Computed values

compound	symmetry	case	theory	remark	(5+/3+) thermodynamic transition level above the valence band edge [eV]	(5+/3+) thermodynamic transition level below the conduction band edge [eV]
cubic Sc2O3	Ia-3	N on O's site next to Zr on Sc's site	HSE06 hybrid DFT	N_O–Zr_Sc(+5) has rearranged away from the named sites; N_O–Zr_Sc(+5) may not be converged	1.03	4.66